Simulation summary

formula & space group & functional & result \\
\hline
Al$_{3}$Cu & Cmmm, #65 & GGA-PBE & volume of the conventional unit cell (Z = 2) 120.9 Å³ \\
lanthanum lutetium oxide (LaLuO$_{3}$) & P3m1, #156 & GGA-PBEsol & volume of the conventional unit cell 71.43 Å³; number of formula units Z 1 \\
Hf$_{2}$Ti & Cmmm, #65 & GGA-PBEsol & volume of the conventional unit cell 237.4 Å³; number of formula units Z 4; volume per atom 19.78 Å³ \\
SrB$_{2}$O$_{3}$F$_{2}$ & P31m, #157 & SCAN+rVV10 & volume of the conventional unit cell 77.35 Å³; number of formula units Z 1 \\
YTbLa$_{2}$Ca$_{7}$O$_{9}$ & Cmmm, #65 & r2SCAN0 & volume of the conventional unit cell 1274 Å³; number of formula units Z 4 \\
Sn$_{2}$Pb$_{3}$Se$_{4}$Te & R3m, #160 & r2SCAN+rVV10 & volume of the conventional unit cell (hexagonal axes) 872.3 Å³; number of atoms in the cell 30; volume per atom 29.08 Å³ \\
niobium disulfide (NbS$_{2}$) & P6$_{3}$/mmc, #194 & r2SCAN+rVV10 & volume of the conventional unit cell (6 atoms) 117.1 Å³; volume per atom 19.51 Å³ \\
CdSn$_{2}$PbTe$_{4}$ & Pmm2, #25 & PET-OMAD-S (machine-learned potential) & volume of the conventional unit cell 244.8 Å³; number of atoms in the cell 8; volume per atom 30.60 Å³ \\
SnNiAgSc & F$\bar{4}$3m, #216 & HSE06 hybrid DFT & volume of the conventional unit cell 275.1 Å³; number of formula units Z 4 \\
MoY$_{3}$C$_{3}$ & Cmcm, #63 & r2SCAN meta-GGA & volume of the conventional unit cell (Z = 4) 481.9 Å³ \\
PtRh$_{4}$ & I4/m, #87 & r2SCAN+rVV10 & volume of the conventional unit cell 138.8 Å³; number of atoms in the cell 10 \\
Ti$_{2}$ZrHfO$_{8}$ & C222, #21 & GGA-PBE & volume of the conventional unit cell 312.9 Å³; number of formula units Z 2; volume per atom 13.04 Å³ \\